Computed values

r2SCAN meta-GGA run on KZnSb (P6₃/mmc) finished: volumetric mass density = 4.02 g/cc, ΔE vs. competing phases = -107 meV per atom, energy of cohesion = 2.15 eV atom⁻¹
r2SCAN+rVV10 with HSE06 band edges run on orthorhombic Na₃AgO₂(011)/tetragonal CuGaSe₂(101) heterointerface, coincidence cell 2 finished: band offset VBM(Na₃AgO₂) − VBM(CuGaSe₂) = -0.911 eV, band offset CBM(Na₃AgO₂) − CBM(CuGaSe₂) = 0.0195 eV
r2SCAN+U run on K₃FeF₆ (Fm-3m) (remark: has imaginary modes; without LO-TO splitting) finished: highest-frequency Γ mode without LO–TO splitting = 553 cm^-1
r2SCAN meta-GGA run on BaCoN₃ (Cmcm) finished: atomic volume = 14.9 Å3/atom